DFT results

## Mg4Rh2Ag3 (space group P-3m1)
r²SCAN results
energy above hull: 57 meV/atom
cohesive energy: 3.21 eV/atom
states at Fermi level: 0.30 per eV per atom
unenhanced Sommerfeld coefficient: 6.30 mJ/(mol K²)
density: 7.10 g/cm³

## Ca4LaPd5 (space group P4/mmm)
r²SCAN results
energy above hull: 25 meV/atom
cohesive energy: 3.97 eV/atom
states at Fermi level: 0.32 per eV per atom
unenhanced Sommerfeld coefficient: 7.6 mJ/(mol K²)
density: 6.21 g/cm³

## Ba3In3Al2 (space group Cmcm)
r²SCAN results
energy above hull: 18 meV/atom
cohesive energy: 3.05 eV/atom
states at Fermi level: 0.41 per eV per atom
unenhanced Sommerfeld coefficient: 7.76 mJ/(mol K²)
density: 5.11 g/cm³

## HgLaO8Tc2 (space group P-3m1)
r2SCAN+rVV10 results
energy above hull: 138 meV/atom
cohesive energy: 5.22 eV/atom
states at Fermi level: 0.41 per eV per atom
unenhanced Sommerfeld coefficient: 11.6 mJ/(mol K²)
density: 4.37 g/cm³
formation energy with spin-orbit coupling: -1.792 eV/atom

## TaPt5 (space group Cmmm)
r²SCAN results
energy above hull: 9 meV/atom
cohesive energy: 6.63 eV/atom
states at Fermi level: 0.68 per eV per atom
unenhanced Sommerfeld coefficient: 9.60 mJ/(mol K²)
density: 20.58 g/cm³
formation energy with spin-orbit coupling: -0.545 eV/atom

## La3P2S (space group P-3m1)
r2SCAN+rVV10 results
energy above hull: 10 meV/atom
cohesive energy: 5.89 eV/atom
states at Fermi level: 0.28 per eV per atom
unenhanced Sommerfeld coefficient: 4.02 mJ/(mol K²)
density: 5.26 g/cm³

## Ba3Cu2Si4 (space group C2/m)
r²SCAN results
energy above hull: 38 meV/atom
cohesive energy: 4.04 eV/atom
states at Fermi level: 0.64 per eV per atom
unenhanced Sommerfeld coefficient: 13.59 mJ/(mol K²)
density: 4.76 g/cm³

## In3Mg4Rh2 (space group C2/m)
r²SCAN results
energy above hull: 17 meV/atom
cohesive energy: 3.15 eV/atom
states at Fermi level: 0.43 per eV per atom
unenhanced Sommerfeld coefficient: 9.18 mJ/(mol K²)
density: 6.09 g/cm³

## Pd3Si (space group Pnma)
r²SCAN results
energy above hull: 0.0 meV/atom
cohesive energy: 4.85 eV/atom
states at Fermi level: 0.20 per eV per atom
unenhanced Sommerfeld coefficient: 1.92 mJ/(mol K²)
density: 9.94 g/cm³
expt.: density 10.12 g/cm³ (Fe3C type)

## Y6NSe3S2 (space group C2/m)
r²SCAN results
energy above hull: 29 meV/atom
cohesive energy: 5.65 eV/atom
states at Fermi level: 0.31 per eV per atom
unenhanced Sommerfeld coefficient: 8.8 mJ/(mol K²)
density: 5.48 g/cm³

## Cu4Ga4Sr3 (space group I-43m)
r²SCAN results
energy above hull: 69 meV/atom
cohesive energy: 3.24 eV/atom
states at Fermi level: 0.56 per eV per atom
unenhanced Sommerfeld coefficient: 14.5 mJ/(mol K²)
density: 5.82 g/cm³

## Sc3Ni2Ga (space group P4/mmm)
r²SCAN results
energy above hull: 23 meV/atom
cohesive energy: 4.57 eV/atom
states at Fermi level: 0.63 per eV per atom
unenhanced Sommerfeld coefficient: 8.82 mJ/(mol K²)
density: 5.36 g/cm³

## LiZr5P6 (space group C2/m)
r²SCAN results
energy above hull: 0.0 meV/atom
cohesive energy: 5.60 eV/atom
states at Fermi level: 0.33 per eV per atom
unenhanced Sommerfeld coefficient: 9.4 mJ/(mol K²)
density: 4.86 g/cm³

## CoMgSb (space group P4/nmm)
r²SCAN results
energy above hull: 97 meV/atom
cohesive energy: 3.21 eV/atom
states at Fermi level: 0.44 per eV per atom
unenhanced Sommerfeld coefficient: 3.12 mJ/(mol K²)
density: 6.24 g/cm³
formation energy with spin-orbit coupling: -0.210 eV/atom

## Ni5SiY3 (space group Imma)
r²SCAN results
energy above hull: 49 meV/atom
cohesive energy: 4.96 eV/atom
states at Fermi level: 0.58 per eV per atom
unenhanced Sommerfeld coefficient: 12.42 mJ/(mol K²)
density: 6.67 g/cm³

## Bi2Co3Se2 (space group C2/m)
r2SCAN+rVV10 results
energy above hull: 133 meV/atom
cohesive energy: 3.71 eV/atom
states at Fermi level: 0.43 per eV per atom
unenhanced Sommerfeld coefficient: 7.21 mJ/(mol K²)
density: 8.95 g/cm³
formation energy with spin-orbit coupling: -0.043 eV/atom

## SbSe2Zr2 (space group R-3m)
r2SCAN+rVV10 results
energy above hull: 140 meV/atom
cohesive energy: 5.21 eV/atom
states at Fermi level: 0.54 per eV per atom
unenhanced Sommerfeld coefficient: 6.35 mJ/(mol K²)
density: 6.03 g/cm³
formation energy with spin-orbit coupling: -1.179 eV/atom

## Pd5Ag2Bi (space group I4/mmm)
r²SCAN results
energy above hull: 0.0 meV/atom
cohesive energy: 3.73 eV/atom
states at Fermi level: 0.43 per eV per atom
unenhanced Sommerfeld coefficient: 8.16 mJ/(mol K²)
density: 11.99 g/cm³
formation energy with spin-orbit coupling: -0.140 eV/atom

## V13Mn2 (space group P-1)
r²SCAN results
energy above hull: 14 meV/atom
cohesive energy: 4.52 eV/atom
states at Fermi level: 1.14 per eV per atom
unenhanced Sommerfeld coefficient: 40.4 mJ/(mol K²)
density: 6.65 g/cm³

## Ni5Si3Sr (space group Cmcm)
r²SCAN results
energy above hull: 0.0 meV/atom
cohesive energy: 4.93 eV/atom
states at Fermi level: 0.44 per eV per atom
unenhanced Sommerfeld coefficient: 9.27 mJ/(mol K²)
density: 6.12 g/cm³

## AcAsPd (space group P63/mmc)
r²SCAN results
energy above hull: 0.0 meV/atom
cohesive energy: 4.86 eV/atom
states at Fermi level: 0.08 per eV per atom
unenhanced Sommerfeld coefficient: 0.54 mJ/(mol K²)
density: 9.34 g/cm³
formation energy with spin-orbit coupling: -1.361 eV/atom

## Co3S4 (space group C2/m)
r²SCAN results
energy above hull: 67 meV/atom
cohesive energy: 4.19 eV/atom
states at Fermi level: 0.21 per eV per atom
unenhanced Sommerfeld coefficient: 3.43 mJ/(mol K²)
density: 5.32 g/cm³
expt.: Co3S4 (linnaeite, Fd-3m): density 4.88 g/cm³ (calculated from X-ray cell)

## ScCu5In7 (space group Imm2)
r²SCAN results
energy above hull: 92 meV/atom
cohesive energy: 3.19 eV/atom
states at Fermi level: 0.26 per eV per atom
unenhanced Sommerfeld coefficient: 7.8 mJ/(mol K²)
density: 8.17 g/cm³

## Ga2TiV5 (space group P-4m2)
r²SCAN results
energy above hull: 44 meV/atom
cohesive energy: 4.47 eV/atom
states at Fermi level: 0.91 per eV per atom
unenhanced Sommerfeld coefficient: 17.12 mJ/(mol K²)
density: 6.36 g/cm³